DFT results

PET-OMAD-S (machine-learned potential) gives orthorhombic TiIrRuCu (No. 47) a unit-cell volume of 53.21 Å³ and a number of atoms in the cell of 4. r2SCAN meta-GGA gives CuAuAl4 (P4/mmm) a unit-cell volume of 101.6 Å³ and a number of formula units Z of 1. DFT-LDA gives cubic NbV2Mo (No. 216) a unit-cell volume of 230.7 Å³, a number of formula units Z of 4 and a volume per atom of 14.42 Å³. r²SCAN+U gives monoclinic Fe3O(TeO3)3Cl (No. 14) a unit-cell volume of 984.0 Å³ and a number of formula units Z of 4. PET-MAD-S 1.6 (machine-learned potential) gives BaPtAs (P-6m2) a unit-cell volume of 77.91 Å³, a number of atoms in the cell of 3 and a volume per atom of 25.97 Å³. DFT (PBEsol) gives InGaAl2N4 (P3m1) a unit-cell volume (8 atoms) of 95.08 Å³ and a volume per atom of 11.88 Å³. TM gives hexagonal TaNb2C3 (No. 190) a unit-cell volume of 144.0 Å³, a number of formula units Z of 2 and a volume per atom of 12.00 Å³. r²SCAN+rVV10 gives cubic TaCu3Po4 (No. 215) a unit-cell volume of 220.4 Å³ and a number of formula units Z of 1. SevenNet-0 (machine-learned potential) predicts that pseudobrookite magnesium dititanate has a unit-cell volume (32 atoms) of 374.3 Å³. SevenNet-l3i5+D3(BJ) (machine-learned potential) predicts that MgZnF4 (Cmmm) has a unit-cell volume of 138.3 Å³, a number of formula units Z of 2 and a volume per atom of 11.53 Å³. r2SCAN meta-GGA predicts that tetragonal Cs2Fe2Zn4As5 (No. 139) has a unit-cell volume (Z = 2) of 618.0 Å³. HSE06+D3 gives monoclinic CH4N2S (thiourea) (No. 14) a unit-cell volume of 380.3 Å³, a number of atoms in the cell of 32 and a volume per atom of 11.88 Å³.